DFT results

With r2SCAN meta-GGA, we obtain for the (001) surface of TbCuS2 (P21/c) (ending in half a plane of S over Cu) (remark: 4f levels left out) a mean tensile surface stress (τ11 + τ22)/2 of -0.6 N/m.
With r2SCAN meta-GGA, we obtain for a (011) slab of orthorhombic Nb₃AgO₈ (Ibam) (outermost layer O, subsurface O) a mean tensile surface stress (τ11 + τ22)/2 of 3.1 N/m.